r2SCAN gives amorphous Al54Si46 oxynitride with 36% N (remark: a learned potential made the glass) an energy of formation (E<sub>form</sub>) of -2.268 eV per atom.